Simulation summary

Ta5GeSi2 [I4/mcm, tetragonal] by r2SCAN, with independent particles → k (film, λ = 365 nm) 2.29, optical constant n of the film at a wavelength of 365 nm 2.91
Ca2SiO4 [P2_1/m, monoclinic] by r2SCAN → electron density-of-states effective mass 0.48 mₑ, CB effective density of states at room temperature 8.3e+18 per cm³, energy distance from the lowest conduction band to the next 0.85 eV, hole effective mass 3.0 mₑ, hole density-of-states effective mass 5.2 mₑ, effective valence band density of states (300 K) 3e+20 per cm³
Ti2NbSb, (110) film, about 10 Å thick (on the ordered crystal's own axes), with As for the outermost Sb by r2SCAN → WF 4.13 eV
(010) SnGe5 surface [P2_1/m, monoclinic], 4.1 Å film with H-terminated surfaces by PBEsol → valence band maximum below the vacuum level 4.86 eV
ordered HfTe1.5Se0.5 [P-3m1, trigonal] by r2SCAN+rVV10 → ε2^inter(3 eV) 5.0, ε2^inter(5 eV) 10
Zr(10-10) (P6_3/mmc)/InSe(0001) (P6_3/mmc) interface by r2SCAN+rVV10 → minimum interfacial distance 2.61 Å, potential step due to the interface dipole -1.61 eV
La3BeAlS7 [P6_3, hexagonal], La(Al), growth conditions giving the lowest defect formation energy by r2SCAN with HSE06 band edges → energy of formation for net charge 0 with the electron chemical potential at the VBM 1.72 eV, energy of formation for net charge -1 with the electron chemical potential at the VBM 4.52 eV, energy of formation for net charge -2 with the electron chemical potential at the VBM 7.03 eV, energy of formation for net charge -3 with the electron chemical potential at the VBM 10.27 eV, energy of formation for net charge -4 with the electron chemical potential at the VBM 13.69 eV
Ge3N4 [Cmmm, orthorhombic] by DD-r2SCANH with spin-orbit coupling → calculated band gap Eg 1.58 eV
Sc2VZnN [P4/mmm, tetragonal] by PBEsol → V/N 14.9 A^3/atom
Sc2IrAuC [P4/mmm, tetragonal] by r2SCAN → C 2p electron count per atom (filled states) 3.4, centre of gravity of the occupied C 2p states with respect to the Fermi energy -4.65 eV
RaTe [Fm-3m, cubic] by HSE06 with spin-orbit coupling where it matters, averaged at 300 K → average hole effective mass (HSE06) 0.59 mₑ
NbIr2 [P6/mmm, hexagonal] by r2SCAN (remark: doubtful) → c33 447.4 GPa
ordered GeTe0.25S0.75 [P-1, triclinic] by r2SCAN+rVV10 → ρ_calc 4.59 g/cc, E_compound − E_competing phases 62 meV/atom, cohesive energy (E_coh) 3.68 eV per atom
Na3PaU2Te6 [C2/m, monoclinic] by r2SCAN+rVV10 → D(EF) 0.27 per eV per atom
BaZr2O5 [C2/m, monoclinic], electrons by HSE06 with spin–orbit coupling → Seebeck coefficient at 900 K and a carrier concentration of 1e+18 cm⁻³ -653 μV K⁻¹, Seebeck coefficient at 900 K and a carrier concentration of 1e+19 cm⁻³ -455 μV K⁻¹, Seebeck coefficient at 900 K and a carrier concentration of 1e+20 cm⁻³ -260 μV K⁻¹, Seebeck coefficient at 900 K and a carrier concentration of 1e+21 cm⁻³ -93 μV K⁻¹
LiBeInBr4 [P2_1/m, monoclinic] by r2SCAN+rVV10 → electron density-of-states effective mass 3.7 mₑ, CB effective density of states at room temperature 1.8e+20 per cm³, energy distance from the lowest conduction band to the next 0.00 eV, hole effective mass 1.0 mₑ, hole density-of-states effective mass 1.7 mₑ, effective valence band density of states (300 K) 5.7e+19 per cm³
HfZrAsP [P63mc] by r2SCAN → D(EF) 0.25 per eV per atom
Nb2S9 [P-1], N on S's site, site 2i at 0.01 0.58 0.79 by r2SCAN+rVV10 with HSE06 band edges → unpaired-electron count n_unp at a net charge of 0 1, unpaired-electron count n_unp at a net charge of -1 0.00
Fe3Co [Cmmm, orthorhombic] by r2SCAN → optical absorption per unit volume of a small spherical particle in water between 400 and 700 nm 15 μm²/μm³, optical absorption per unit volume of a small spherical particle in water between 700 and 1350 nm 5.3 μm²/μm³
PdNiGa [P4/nmm, tetragonal] by PBEsol → enthalpy of formation -0.47 eV per atom
Dy6Cu16Al7 [Fm-3m, cubic] by r2SCAN (remark: 4f levels left out) → calculated band gap Eg 0.00 eV
NiPt2Cu [P4/mmm, tetragonal] by r2SCAN → density of states at the Fermi energy including spin-orbit interaction 0.72 per eV per atom, cohesive energy Ec including the spin-orbit interaction 4.81 eV per atom
Sc3Se2S [Immm, orthorhombic], under uniaxial strain of +2% in the [001] direction by SevenNet-0 (machine-learned potential) → V/N 19.8 A^3/atom
YVO3 [C2/c] by r2SCAN+U → heat capacity per unit mass at constant volume and 298 K 0.517 J g⁻¹ K⁻¹